{"formula": "TiSe", "sg": "Pnma", "xc": "GAM", "volume of the unit cell (Z = 4) [Å³]": 142.4, "volume per atom [Å³]": 17.80}
{"formula": "Nb2IrGa", "sg": "Pmmm", "xc": "DFT-r2SCAN", "volume of the unit cell (Z = 1) [Å³]": 63.84}
{"formula": "Pd4In3Sn3", "sg": "Pm", "xc": "DFT-r2SCAN", "volume of the unit cell [Å³]": 410.2, "number of formula units Z": 2, "volume per atom [Å³]": 20.51}
{"formula": "Li5InO4", "sg": "Pbca", "xc": "DFT-HSE06", "volume of the unit cell [Å³]": 814.4, "number of formula units Z": 8, "volume per atom [Å³]": 10.18}
{"formula": "ordered SrHf0.5Zr0.5O3", "sg": "Amm2", "xc": "DFT-PBE", "volume of the unit cell (20 atoms) [Å³]": 288.0}
{"formula": "HfMoMn4", "sg": "F-43m", "xc": "DFT-r2SCAN", "volume of the unit cell [Å³]": 356.9, "number of atoms in the cell": 24}
{"formula": "V4WC4", "sg": "I4/m", "xc": "DFT-HSE06", "volume of the unit cell (Z = 2) [Å³]": 175.7}
{"formula": "Sr4Mn3O10", "sg": "Cmce", "xc": "r2SCAN+U", "volume of the unit cell (68 atoms) [Å³]": 856.1}
{"formula": "CaCoSi3", "sg": "Cmmm", "xc": "DFT-r2SCAN", "volume of the unit cell [Å³]": 333.0, "number of formula units Z": 4}
{"formula": "Ta3Li2", "sg": "I4/mmm", "xc": "DFT-r2SCAN", "volume of the unit cell [Å³]": 175.1, "number of formula units Z": 2}
{"formula": "Ba3CaTe3Se", "sg": "Amm2", "xc": "DFT-HSE06", "volume of the unit cell [Å³]": 626.7, "number of formula units Z": 2}
{"formula": "LiCdGaTe3", "sg": "Cm", "xc": "DFT-r2SCAN", "volume of the unit cell (Z = 2) [Å³]": 379.7}